Simulation summary

Calculations on Rb3TlO2 in Pmmn with r²SCAN+rVV10 yield an EFG tensor eigenvalue V_zz for Tl of 69.9 ×10²¹ V/m², a Tl-site field-gradient asymmetry parameter of 0.35, an EFG tensor eigenvalue V_zz for O of 4.93 ×10²¹ V/m², an O-site field-gradient asymmetry parameter of 0.65, a magnitude of the O quadrupole coupling constant of 3.05 MHz and an O NQR frequency ν_NQR (highest line) of 0.855 MHz. With r²SCAN+rVV10, we obtain for TlGaZrBr6 in P-31c an EFG tensor eigenvalue V_zz for Zr of -0.048 ×10²¹ V/m², a Zr-site field-gradient asymmetry parameter of 0.00, a magnitude of the Zr quadrupole coupling constant of 0.206 MHz, a Zr NQR frequency ν_NQR (highest line) of 0.062 MHz, an EFG tensor eigenvalue V_zz for Br of -11.7 ×10²¹ V/m² and a Br-site field-gradient asymmetry parameter of 0.94. With r2SCAN, we obtain for Sc6CS2 in P21/c an EFG tensor eigenvalue V_zz for C of 0.37 ×10²¹ V/m², a C-site field-gradient asymmetry parameter of 0.55, an EFG tensor eigenvalue V_zz for S of 1.78 ×10²¹ V/m², a S-site field-gradient asymmetry parameter of 0.49, a magnitude of the S quadrupole coupling constant of 2.98 MHz and a S NQR frequency ν_NQR (highest line) of 1.55 MHz. Calculations on MoNi2Pt in Pnma with r2SCAN yield an EFG tensor eigenvalue V_zz for Mo of 2.31 ×10²¹ V/m², a Mo-site field-gradient asymmetry parameter of 0.42, a magnitude of the Mo quadrupole coupling constant of 1.23 MHz and a Mo NQR frequency ν_NQR (highest line) of 0.358 MHz. Calculations on GdCr4Al8 in I4/mmm with r2SCAN yield an EFG tensor eigenvalue V_zz for Gd of 9.75 ×10²¹ V/m², a Gd-site field-gradient asymmetry parameter of 0.00, a magnitude of the Gd quadrupole coupling constant of 299 MHz, a Gd NQR frequency ν_NQR (highest line) of 150 MHz, an EFG tensor eigenvalue V_zz for Cr of -3.13 ×10²¹ V/m² and a Cr-site field-gradient asymmetry parameter of 0.33. With r²SCAN+rVV10, we obtain for CeEuAgTe3 in Cmcm an EFG tensor eigenvalue V_zz for Ag of 2.12 ×10²¹ V/m², an Ag-site field-gradient asymmetry parameter of 0.53, an EFG tensor eigenvalue V_zz for Eu of -6.17 ×10²¹ V/m², a Eu-site field-gradient asymmetry parameter of 0.05, a magnitude of the Eu quadrupole coupling constant of 135 MHz and a Eu NQR frequency ν_NQR (highest line) of 40.4 MHz. With r2SCAN, we obtain for Ni6AuZn2 in C2/m an EFG tensor eigenvalue V_zz for Zn of 0.76 ×10²¹ V/m², a Zn-site field-gradient asymmetry parameter of 0.45, a magnitude of the Zn quadrupole coupling constant of 2.23 MHz and a Zn NQR frequency ν_NQR (highest line) of 0.646 MHz. Calculations on AgSeF5 in Cc with r2SCAN yield an EFG tensor eigenvalue V_zz for Ag of 6.48 ×10²¹ V/m², an Ag-site field-gradient asymmetry parameter of 0.34, an EFG tensor eigenvalue V_zz for Se of -22.0 ×10²¹ V/m² and a Se-site field-gradient asymmetry parameter of 0.04. With r2SCAN, we obtain for Ba5SiO4Cl6 in C2/c an EFG tensor eigenvalue V_zz for Si of -1.32 ×10²¹ V/m² and a Si-site field-gradient asymmetry parameter of 0.06. With r²SCAN+rVV10, we obtain for C9H6Cl3NO in P21/c an EFG tensor eigenvalue V_zz for O of -14.1 ×10²¹ V/m², an O-site field-gradient asymmetry parameter of 0.06, a magnitude of the O quadrupole coupling constant of 8.75 MHz, an O NQR frequency ν_NQR (highest line) of 2.62 MHz, an EFG tensor eigenvalue V_zz for N of -7.76 ×10²¹ V/m² and a N-site field-gradient asymmetry parameter of 0.12. Calculations on LaCu3Se3 in R-3 with r2SCAN yield an EFG tensor eigenvalue V_zz for La of -1.88 ×10²¹ V/m², a La-site field-gradient asymmetry parameter of 0.00, a magnitude of the La quadrupole coupling constant of 9.36 MHz, a La NQR frequency ν_NQR (highest line) of 2.01 MHz, an EFG tensor eigenvalue V_zz for Cu of 0.97 ×10²¹ V/m² and a Cu-site field-gradient asymmetry parameter of 0.85. With r2SCAN, we obtain for LaHfZrIr2 in I-4m2 an EFG tensor eigenvalue V_zz for Zr of 9.41 ×10²¹ V/m², a Zr-site field-gradient asymmetry parameter of 0.00, a magnitude of the Zr quadrupole coupling constant of 40.0 MHz and a Zr NQR frequency ν_NQR (highest line) of 12.0 MHz. With r²SCAN+rVV10, we obtain for CaS2O6 in R3 an EFG tensor eigenvalue V_zz for Ca of -1.16 ×10²¹ V/m², a Ca-site field-gradient asymmetry parameter of 0.00, a magnitude of the Ca quadrupole coupling constant of 1.15 MHz and a Ca NQR frequency ν_NQR (highest line) of 0.246 MHz. Calculations on As2Se2S in C2/m with r²SCAN+rVV10 yield an EFG tensor eigenvalue V_zz for S of 7.52 ×10²¹ V/m², a S-site field-gradient asymmetry parameter of 0.58, a magnitude of the S quadrupole coupling constant of 12.6 MHz and a S NQR frequency ν_NQR (highest line) of 6.66 MHz. With r²SCAN+rVV10, we obtain for CsTl2BiI6 in R3 an EFG tensor eigenvalue V_zz for Cs of 2.87 ×10²¹ V/m², a Cs-site field-gradient asymmetry parameter of 0.00, a magnitude of the Cs quadrupole coupling constant of 0.238 MHz, a Cs NQR frequency ν_NQR (highest line) of 0.051 MHz, an EFG tensor eigenvalue V_zz for Bi of -1.37 ×10²¹ V/m² and a Bi-site field-gradient asymmetry parameter of 0.00. Calculations on Ba3GdTiS6 in R-3c with r²SCAN+rVV10 yield an EFG tensor eigenvalue V_zz for Ba of 5.67 ×10²¹ V/m², a Ba-site field-gradient asymmetry parameter of 0.80, a magnitude of the Ba quadrupole coupling constant of 32.3 MHz, a Ba NQR frequency ν_NQR (highest line) of 17.8 MHz, an EFG tensor eigenvalue V_zz for Gd of -21.2 ×10²¹ V/m² and a Gd-site field-gradient asymmetry parameter of 0.00. With r²SCAN+rVV10, we obtain for NH4OCN in P4/nmm an EFG tensor eigenvalue V_zz for O of 9.62 ×10²¹ V/m², an O-site field-gradient asymmetry parameter of 0.00, a magnitude of the O quadrupole coupling constant of 5.96 MHz and an O NQR frequency ν_NQR (highest line) of 1.79 MHz. Calculations on Y3InO in Ama2 with r²SCAN+rVV10 yield an EFG tensor eigenvalue V_zz for In of -5.94 ×10²¹ V/m², an In-site field-gradient asymmetry parameter of 0.83, a magnitude of the In quadrupole coupling constant of 111 MHz, an In NQR frequency ν_NQR (highest line) of 17.4 MHz, an EFG tensor eigenvalue V_zz for O of -1.53 ×10²¹ V/m² and an O-site field-gradient asymmetry parameter of 0.08. Calculations on Hf3Si in I4/mmm with r2SCAN yield an EFG tensor eigenvalue V_zz for Si of 0.68 ×10²¹ V/m² and a Si-site field-gradient asymmetry parameter of 0.00. Calculations on TlYSi2O6 in C2/c with r2SCAN yield an EFG tensor eigenvalue V_zz for Tl of 6.84 ×10²¹ V/m², a Tl-site field-gradient asymmetry parameter of 0.54, an EFG tensor eigenvalue V_zz for Y of 11.5 ×10²¹ V/m², an Y-site field-gradient asymmetry parameter of 0.20, an EFG tensor eigenvalue V_zz for Si of -4.40 ×10²¹ V/m² and a Si-site field-gradient asymmetry parameter of 0.05. Calculations on ZrRhB4 in Pbam with r2SCAN yield an EFG tensor eigenvalue V_zz for Zr of -1.37 ×10²¹ V/m², a Zr-site field-gradient asymmetry parameter of 0.01, a magnitude of the Zr quadrupole coupling constant of 5.83 MHz, a Zr NQR frequency ν_NQR (highest line) of 1.75 MHz, an EFG tensor eigenvalue V_zz for Rh of 2.61 ×10²¹ V/m² and a Rh-site field-gradient asymmetry parameter of 0.72. With r2SCAN, we obtain for CuCr4VSe8 in F-43m an EFG tensor eigenvalue V_zz for Cu of 0.00 ×10²¹ V/m², an EFG tensor eigenvalue V_zz for Cr of -0.73 ×10²¹ V/m², a Cr-site field-gradient asymmetry parameter of 0.00, a magnitude of the Cr quadrupole coupling constant of 2.66 MHz, a Cr NQR frequency ν_NQR (highest line) of 1.33 MHz and an EFG tensor eigenvalue V_zz for V of 0.00 ×10²¹ V/m². With r2SCAN, we obtain for Rh3CuZn2 in Cmmm an EFG tensor eigenvalue V_zz for Cu of -0.54 ×10²¹ V/m², a Cu-site field-gradient asymmetry parameter of 0.63, a magnitude of the Cu quadrupole coupling constant of 2.86 MHz and a Cu NQR frequency ν_NQR (highest line) of 1.52 MHz. With r2SCAN, we obtain for Zr6RhPt in I4/mmm an EFG tensor eigenvalue V_zz for Rh of -6.06 ×10²¹ V/m² and a Rh-site field-gradient asymmetry parameter of 0.00.